Calculations on tetragonal Al1 Ga4 Mn1 (I4/mcm) with r2SCAN yield an energy of formation of -0.04 eV per atom.
Calculations on orthorhombic Cu3 Ni1 (Cmmm) with r²SCAN with spin–orbit coupling yield a spin magnetisation of 0.09 T.
With r²SCAN+rVV10, we obtain for an Im-3m V (110)/F-43m AlAs (110) stack a shortest distance across of 2.48 Å and an interface dipole of 0.974 eV.
Calculations on orthorhombic Al2 Ca3 Ni2 (Pbcm) with r2SCAN yield a field gradient Vzz (Ni) of -3.73 ×10²¹ V/m², a field gradient's asymmetry (Ni) of 0.49, a quadrupole coupling size (Ni) of 14.6 MHz and a highest NQR line (Ni) of 7.60 MHz.
Calculations on hexagonal Ag1 Cu1 P2 Sr2 (P-6m2) with r2SCAN yield a hole mass (in the ab plane) of 0.16 m_e and a hole mass (along c) of 1.2 m_e.
Calculations on tetragonal Al4 Ir1 Si2 Y1 (P4/mmm) with r2SCAN yield a wavelength (dip in reflectance) of 420 nm and a reflectance (dip in reflectance) of 47 %.
Calculations on TlCdFeCl5 (C2/c) with r²SCAN+U+rVV10 yield a volume of 27.1 Å³ per atom.
Calculations on trigonal Mg6 S1 Te5 (P3m1) with PBEsol yield a hole mass (harmonic mean over directions) of 0.563 m_e, a shear modulus (Hill average) of 11.66 GPa, a Young's modulus (Hill average) of 31.75 GPa, an elastic constant C11 of 54.80 GPa and an elastic constant C12 of 31.31 GPa.